Calculated properties

Al2MnI6Cl2 (C2/m) by r2SCAN+U+rVV10 → energy above the convex hull 18 meV atom⁻¹, D_calc 3.89 g/cm³, formation energy with SOC -0.988 eV atom⁻¹